Simulation summary

Sr4AsP11 (space group P1) was studied in HSE06, where its theoretical density equals 3.316 g cm⁻³, its nearest-neighbor distance averaged over all atoms equals 2.419 Å, its lattice parameter a equals 6.249 Å, its lattice constant b equals 7.977 Å, its unit-cell edge length c equals 8.071 Å and its avg. NN distance at the Sr site (10 neighbors) equals 3.338 Å.